Task: estimate the r2SCAN result for Nb2Au [I4/mmm].
Answer: ρλ figure of merit along the worst transport axis 13.4 ×10⁻¹⁶ Ω m²

Task: estimate the r2SCAN result for SrAu4Al4 [I4/m].
Answer: ρλ figure of merit along the worst transport axis 33.5 ×10⁻¹⁶ Ω m²

Q: What does r2SCAN give for Ca2Zn7 [R-3m]?
A: The ρλ figure of merit along the worst transport axis is 25.2 ×10⁻¹⁶ Ω m².

Q: What does r2SCAN give for Ba2Au7Zn12 [P-6]?
A: The ρλ figure of merit along the worst transport axis is 37.0 ×10⁻¹⁶ Ω m².

Task: estimate the r2SCAN result for HfTaNiP [P21/m].
Answer: ρλ figure of merit along the worst transport axis 26.1 ×10⁻¹⁶ Ω m²

Task: estimate the r2SCAN+rVV10 result for Cr2AsTe6 [P-31m].
Answer: ρλ figure of merit along the worst transport axis 35.8 ×10⁻¹⁶ Ω m²

Q: What does r2SCAN give for InGa3Sn3 [P63/m]?
A: The ρλ figure of merit along the worst transport axis is 12.5 ×10⁻¹⁶ Ω m².

Q: What does r2SCAN give for Y3Sc2Cu3 [Immm]?
A: The ρλ figure of merit along the worst transport axis is 22.8 ×10⁻¹⁶ Ω m².

Q: What does r2SCAN+rVV10 give for YAg2SnCl8 [P2/m]?
A: The ρλ figure of merit along the worst transport axis is 354 ×10⁻¹⁶ Ω m².

Q: What does r2SCAN give for Ba2SrGa2Sn2 [Immm]?
A: The ρλ figure of merit along the worst transport axis is 270 ×10⁻¹⁶ Ω m².

Task: estimate the r2SCAN result for Ca4MgGa3 [P4/mmm].
Answer: ρλ figure of merit along the worst transport axis 15.9 ×10⁻¹⁶ Ω m²

Task: estimate the r2SCAN result for Nb6VZn [I4/mmm].
Answer: ρλ figure of merit along the worst transport axis 20.2 ×10⁻¹⁶ Ω m²

Task: estimate the r2SCAN result for Zn2In2Ga3 [C2/m].
Answer: ρλ figure of merit along the worst transport axis 11.0 ×10⁻¹⁶ Ω m²

Q: What does r2SCAN give for BaNiIrSi2 [I-4m2]?
A: The ρλ figure of merit along the worst transport axis is 59.8 ×10⁻¹⁶ Ω m².

Task: estimate the r2SCAN result for Sc2Zn [Cmcm].
Answer: ρλ figure of merit along the worst transport axis 20.3 ×10⁻¹⁶ Ω m²

Task: estimate the r2SCAN+rVV10 result for BiPt2Se3 [P-3m1].
Answer: ρλ figure of merit along the worst transport axis 18.4 ×10⁻¹⁶ Ω m²

Q: What does r2SCAN give for ZrCuAu2 [Pmmn]?
A: The ρλ figure of merit along the worst transport axis is 19.6 ×10⁻¹⁶ Ω m².

Q: What does r2SCAN give for Ta7Ir6B8 [P6/m]?
A: The ρλ figure of merit along the worst transport axis is 38.3 ×10⁻¹⁶ Ω m².

Task: estimate the r2SCAN result for YCo3Si2 [Imma].
Answer: ρλ figure of merit along the worst transport axis 41.3 ×10⁻¹⁶ Ω m²

Task: estimate the r2SCAN result for Mg2Rh5SnSi2 [P4/mbm].
Answer: ρλ figure of merit along the worst transport axis 53.5 ×10⁻¹⁶ Ω m²

Task: estimate the r2SCAN result for Sr2Ag4ZnAl3 [P-4m2].
Answer: ρλ figure of merit along the worst transport axis 18.9 ×10⁻¹⁶ Ω m²

Task: estimate the r2SCAN result for Nb3Mn4B7 [Cmcm].
Answer: ρλ figure of merit along the worst transport axis 31.4 ×10⁻¹⁶ Ω m² and degree of spin polarization of the current -7 %

Task: estimate the r2SCAN result for La2Pd2In3 [C2/m].
Answer: ρλ figure of merit along the worst transport axis 21.4 ×10⁻¹⁶ Ω m²

Task: estimate the r2SCAN result for Nb3B2As [P63/mmc].
Answer: ρλ figure of merit along the worst transport axis 42.3 ×10⁻¹⁶ Ω m²